compound, symmetry, theory, remark, result
spinel Sn3N4, Fd-3m, r2SCAN+D4, -, unit cell volume (56 atoms) 731.9 Å³; volume per atom 13.07 Å³
CsPbF3, R3c, PBE, -, unit cell volume (hexagonal axes) 703.5 Å³; number of atoms in the cell 30
HfZrTiTe6, No. 156, r2SCAN+rVV10, -, unit cell volume 265.8 Å³; number of atoms in the cell 9; volume per atom 29.54 Å³
Tb2Ni2Ir2As3, I-4m2, r2SCAN, -, unit cell volume (Z = 2) 310.7 Å³
Ru2In3Pb, No. 53, r2SCAN, -, unit cell volume 259.8 Å³; number of formula units Z 2
Ag2SnSiTe4, No. 1, PBEsol, -, unit cell volume (16 atoms) 477.9 Å³
K2EuF5, No. 62, r2SCAN, -, unit cell volume 524.8 Å³; number of formula units Z 4
TlSnTe2, No. 121, r2SCAN, -, unit cell volume 559.2 Å³; number of formula units Z 4
Hg4ZnS4Se, No. 160, PBEsol, -, unit cell volume (hexagonal axes) 746.1 Å³; number of formula units Z 3
MoO2, No. 4, r2SCAN, -, unit cell volume (Z = 6) 193.5 Å³
Mg3Cd4Se7, No. 160, HSE06, -, unit cell volume (hexagonal axes) 1171 Å³; number of atoms in the cell 42
LiRuGe, No. 129, r2SCAN, -, unit cell volume (Z = 2) 99.06 Å³
WGe2, No. 139, HSE06, -, unit cell volume 89.64 Å³; number of formula units Z 2
KCaIrH6, No. 216, r2SCAN, -, unit cell volume 425.3 Å³; number of formula units Z 4
MoWO5, Amm2, PBEsol, -, unit cell volume 182.6 Å³; number of formula units Z 2; volume per atom 13.05 Å³
In2Al2GaSb4As, No. 44, PBEsol, -, unit cell volume 596.9 Å³; number of atoms in the cell 20
W4Se7S, Cm, PBE+D3(BJ), -, unit cell volume 469.6 Å³; number of atoms in the cell 24
Ba2SrY2Cu2PtO10, No. 12, r2SCAN, -, unit cell volume (36 atoms) 504.4 Å³
Sr2Rh2GeSi, No. 99, vdW-DF3-opt1, doubtful: it relaxed to a cell whose proportions differ from the given one's by over 8%, unit cell volume 139.4 Å³; number of formula units Z 1
Na3H(OH)2, No. 66, PBE, -, unit cell volume (Z = 4) 440.3 Å³
antiperovskite Sc3SnC, -, r2SCAN, -, unit cell volume 92.55 Å³; number of atoms in the cell 5
Y2C, No. 166, PW91, -, unit cell volume (hexagonal axes) 206.9 Å³; number of atoms in the cell 9
W5Mo4Cr, No. 123, r2SCAN, -, unit cell volume 153.6 Å³; number of formula units Z 1
wurtzite CdS, -, HSE06, -, unit cell volume (Z = 2) 102.3 Å³